C14H15Cl2N3Zn in P-1 / r2SCAN+rVV10 shifted to the HSE06 gap / refractive index at 589 nm (nearly perpendicular to the ac plane) 1.62 / refractive index at 589 nm (at 8° from a) 1.87 / refractive index at 589 nm (nearly perpendicular to the ab plane) 5.35
AlRu$_5$W$_2$ in Amm2 / SCAN / density of states within about 0.2 eV of the Fermi level 0.754 states/eV per atom
cubic GeTe (100)/tetragonal RbAgO (110) / r2SCAN+rVV10 with HSE06 band edges / valence offset (film less substrate) 1.11 eV / conduction offset (film less substrate) -1.49 eV
TlFeIrO6 in P312 / r2SCAN+U / net moment 0.00 μB per atom
GeNaP in P6$_3$mc, (11$\bar{2}$0) face, t$_{film}$ = 10.9 Å / r²SCAN / surface ionization energy 3.70 eV
BaCl$_6$NiZn in P312 / PBEsol / lowest optical phonon at the zone centre (negative if imaginary) 54.65 cm⁻¹
Ag$_2$Zn in I4/mmm, (0 0 1) face, top layer Ag, then Zn / r²SCAN / tensile surface stress averaged over directions 1.4 N/m
trigonal BaMg$_2$Bi$_2$ (0001)/cubic Rb$_2$Se (111) / r2SCAN+rVV10 with HSE06 band edges / valence offset (film less substrate) 1.97 eV
Li2TlGaSe4 in I-4 / r²SCAN / r2SCAN gap without the coupling 1.71 eV
F$_6$NaReTl in P$\bar{3}$1c / r²SCAN / sizes of spin moments (with spin-orbit coupling, Re) 1.45 μB
Hf$_2$Re$_6$Y in Cmcm, (0 1 0) face / r²SCAN / surface energy 2.73 J/m²
B$_7$Tb$_3$W in Cmcm / r²SCAN (remark: metallic, and in good metals electrons carry most of the heat) / bulk over shear modulus 1.16 / longitudinal sound speed 6.42 km/s / transverse sound speed 4.07 km/s / mean sound speed 4.47 km/s / Debye temperature 581 K / minimum lattice thermal conductivity 1.5 W/(m K)
Ca$_3$GaIn in Cmcm / r²SCAN / volume 29.7 Å³ per atom
Ta2NbAsSb2 in Amm2 / PET-OMAD-S (machine-learned potential) / bulk modulus 146 GPa
AlSiSr in P6$_3$/mmc / r²SCAN / energy of formation -0.46 eV per atom
MgCoRh2C in P4/mmm / r²SCAN / unscreened plasma energy of free electrons 2.40 eV / lowest plasmon 16.23 eV / plasmonic quality −ε1/ε2 at 633 nm 0.22 / sunlight absorbed by an opaque piece 43 % / daylight through a 10 nm film 22 % / mean interband ε2 from 800 to 2500 nm 34
Mn2FePd5 in I4/mmm / r²SCAN / energy of formation -0.31 eV per atom
V2Cr4Ge3C3 in C2/c / r²SCAN / electrons per atom (filled shells, V 3d) 3.9 / band centre from the Fermi level (filled shells, V 3d) -2.85 eV / electrons per atom (filled shells, Cr 3d) 5.1 / band centre from the Fermi level (filled shells, Cr 3d) -2.76 eV / electrons per atom (filled shells, Ge 4s) 1.4 / band centre from the Fermi level (filled shells, Ge 4s) -9.17 eV
BaCdF$_8$Sn$_2$ in P2/m, 119Sn Mössbauer resonance / r2SCAN+rVV10 / isomer shift against CaSnO3 or SnO2 (Sn) 3.58 mm/s / quadrupole splitting (Sn) 1.68 mm/s / field gradient Vzz (Sn) -20.3 ×10²¹ V/m² / field gradient's asymmetry (Sn) 0.06
Hf$_3$Pd$_2$Si$_3$ in Cmcm / r²SCAN / mean interband ε2 from 800 to 2500 nm 25
AlGa$_2$InO$_6$ in C2/c, temperature: 300 K / r²SCAN / frequency below which heat is carried (50%) 69 cm-1 / frequency below which heat is carried (90%) 158 cm-1
SrAu2SiSSe3 in P1, on the lattice of SrAg2SiSSe3 / MACE-MPA-0 (machine-learned potential) / lowest optical phonon at the zone centre (negative if imaginary) 28.02 cm⁻¹
Cr$_7$Mo in I4/mmm / HSE06 / lowest optical phonon at the zone centre (negative if imaginary) 49.72 cm⁻¹
LaCrSbO6 in Cc / r2SCAN+U / free path beyond which half of the heat is carried at 300 K by the Boltzmann equation in r2SCAN+U 21.7 nm / share of the heat-carrying phonons' scattering that is by four-phonon collisions at 300 K by the Boltzmann equation in r2SCAN+U 4.9 %